Formula  Symmetry  System  Theory  Remark  Result
monoclinic BiO<sub>4</sub>Y  No. 13  F replacing O, site 4g at 0.24 0.06 0.57, in equilibrium with the phases into which the crystal would decompose  r2SCAN with HSE06 band edges  -  E<sub>f</sub>(q = +1, E<sub>F</sub> = E<sub>VBM</sub>) -1.30 eV
monoclinic As<sub>2</sub>BK<sub>3</sub>  No. 15  Si replacing B, in the growth that favours it most  r2SCAN+rVV10 with HSE06 band edges  -  E<sub>f</sub>(q = +1, E<sub>F</sub> = E<sub>VBM</sub>) 1.08 eV; E<sub>f</sub>(q = 0, E<sub>F</sub> = E<sub>VBM</sub>) 1.51 eV; E<sub>f</sub>(q = -1, E<sub>F</sub> = E<sub>VBM</sub>) 2.79 eV; E<sub>f</sub>(q = -2, E<sub>F</sub> = E<sub>VBM</sub>) 5.47 eV
double perovskite La<sub>2</sub>O<sub>6</sub>PtZn  -  vacancy on the Pt sublattice, in the growth that favours it most  r2SCAN with HSE06 band edges  further charges may be stable  E<sub>f</sub>(q = +2, E<sub>F</sub> = E<sub>VBM</sub>) 4.86 eV; E<sub>f</sub>(q = +1, E<sub>F</sub> = E<sub>VBM</sub>) 5.21 eV; E<sub>f</sub>(q = 0, E<sub>F</sub> = E<sub>VBM</sub>) 5.48 eV; E<sub>f</sub>(q = -2, E<sub>F</sub> = E<sub>VBM</sub>) 7.15 eV; E<sub>f</sub>(q = -3, E<sub>F</sub> = E<sub>VBM</sub>) 7.87 eV; E<sub>f</sub>(q = -4, E<sub>F</sub> = E<sub>VBM</sub>) 8.75 eV
BiSb7Te12  C2/m  interstitial Te, in the growth that favours it most  r2SCAN+rVV10 with HSE06 band edges  further charges may be stable  E<sub>f</sub>(q = 0, E<sub>F</sub> = E<sub>VBM</sub>) 1.90 eV; E<sub>f</sub>(q = -1, E<sub>F</sub> = E<sub>VBM</sub>) 2.81 eV; E<sub>f</sub>(q = -2, E<sub>F</sub> = E<sub>VBM</sub>) 3.05 eV